Calculated properties

crystal & symmetry & functional & result \\
\hline
Ag5 Pd3 & No. 166 & r2SCAN+rVV10 & width of the hyperbolic range of photon energy 0.00 eV; chroma C* 2; lightness L* 81; redness a* 1; yellowness b* 2; least plasma energy over polarisations 6.51 eV \\
Cr3AlB4 & Pmmm & r2SCAN meta-GGA & width of the hyperbolic range of photon energy 0.00 eV; chroma C* 6; lightness L* 76; redness a* -2; yellowness b* 5; share of sunlight that a flat surface absorbs 46 % \\
Ru7IrO16 & Immm & r2SCAN meta-GGA & width of the hyperbolic range of photon energy 0.00 eV; chroma C* 22; lightness L* 63; redness a* 14; yellowness b* 17; least plasma energy over polarisations 2.30 eV \\
Al1 C3 Zr4 & No. 194 & r2SCAN meta-GGA & width of the hyperbolic range of photon energy 0.00 eV; chroma C* 3; lightness L* 74; redness a* 3; yellowness b* 2; least plasma energy over polarisations 1.62 eV \\